Simulation summary

When MgPNS2 (space group #110) is calculated with r2SCAN+rVV10, the net magnetic moment is 0.00 μB/atom. When η-carbide Mo6Fe6C is calculated with DFT (r2SCAN), the net magnetic moment is 1.06 μB/atom. When Fe2PtPd (space group #123) (+2.4% (001) biaxial strain) is calculated with DFT (LDA), the net magnetic moment is 1.59 μB/atom. We ran BEEF-vdW on Cu2NiPd4 (space group #12) and found that its net magnetic moment is 0.20 μB/atom.